At the HSE06 fit to orders, Monte Carlo level, CrF3 (Imma) (transition: Néel) shows a T_N (HSE06, fit to magnetic configurations) of 62 K. When CrF3 (VF3 type, R-3c) is measured, the Néel temperature is 69.8 K (canted antiferromagnet).